Computed values

[r2SCAN+U] CuCo2(PO4)2 [P-1]: mean spins with what they induce (Cu) = 1 μB, mean spins with what they induce (Co) = 3 μB
[r2SCAN+U] Rb2ZnMnF6 (rubidium zinc manganese fluoride) [Fm-3m]: mean spins with what they induce (Mn) = 5 μB
[DFT (r2SCAN)] MoMn4Al [F-43m]: mean spins with what they induce (Mn) = 2.17 μB
[DFT (r2SCAN)] RbNa4Ag3F12 (rubidium sodium silver fluoride) [Im-3]: mean spins with what they induce (Ag) = 0.66 μB
[DFT (r2SCAN)] BiCd2FeO6 (bismuth cadmium iron oxide) [P2_1/c]: mean spins with what they induce (Fe) = 4.87 μB
[DFT (r2SCAN)] NbCoAs [Pnma]: mean spins with what they induce (Co) = 0.81 μB
[r2SCAN+U] MnCO3 [P2/c]: mean spins with what they induce (Mn) = 5 μB
[r2SCAN+U] Ca2BiMnO6 [P21/m]: mean spins with what they induce (Mn) = 4 μB
[r2SCAN+rVV10] GdSI [Pmmn]: mean spins with what they induce (Gd) = 7 μB
[r2SCAN+U+rVV10] nickel(III) fluoride (NiF3) [C2/m]: mean spins with what they induce (Ni) = 1 μB
[DFT (r2SCAN)] CoGe13Si17P [P1]: mean spins with what they induce (Co) = 1.72 μB
[r2SCAN+rVV10] Na2MnHf2Se6 (sodium manganese hafnium selenide) [C2/m]: mean spins with what they induce (Mn) = 5 μB